DFT results

When Ag on Ba's site in Ba2LaAg5S6 (C2/m) is calculated with r²SCAN with HSE06 band edges, the trap level Et − Ev (0/-) is 0.06 eV and the trap depth Ec − Et (0/-) is 2.19 eV.
When RbTi2Br9 (P2/c) is calculated with r²SCAN+rVV10, the NN Ti–Br separation is 2.38 Å and the NN Rb–Br separation is 3.62 Å.
We ran DFT (r2SCAN) on MgRh2Sn (P4/mmm) and found that its interband imaginary permittivity ε″ at 3 eV is 11 and its interband imaginary permittivity ε″ at 5 eV is 6.9.
We ran r²SCAN+U on cubic double perovskite Ba2ZnUO6 and found that its total magnetic moment per atom is 0.00 μB per atom.
We ran DFT (PBEsol) on KGaSnSeS3 (P1) and found that its bulk modulus B is 16 GPa.
We ran r²SCAN+rVV10 on the BaTiO3(110) (P4mm)/CsS(011) (Immm) interface and found that its work of separation is 0.570 J/m^2 and its shortest nearest-neighbour distance across the interface is 2.75 Å.
When Mo4FeB3 (I4/mcm) is calculated with DFT (r2SCAN), the largest on-site spin moment (sphere-integrated) is 2.31 μ_B and the E(best non-AM order) − E(best AM order) is -26 meV per magnetic atom.
We ran r²SCAN+rVV10 with HSE06 band edges on interstitial H in Sr2GeSe4 (Ama2) (in the growth that favours it most) and found that its formation energy E_f of the defect with charge +1 for a Fermi level at the top of the valence band is 0.10 eV and its formation energy E_f of the defect with charge -1 for a Fermi level at the top of the valence band is 3.93 eV.